Computed values

| Crystal | Space group | Functional | Result |
|---|---|---|---|
| SrNi3Rh4O12 | Im-3 | r2SCAN+U | net magnetic moment 0.10 μB/atom |
| MgNi2O4 | Cm | r2SCAN+U shifted to the HSE06 gap | refractive index at 589 nm (at 8° from c) 2.92; refractive index at 589 nm (along b) 3.02; refractive index at 589 nm (nearly perpendicular to the bc plane) 3.42 |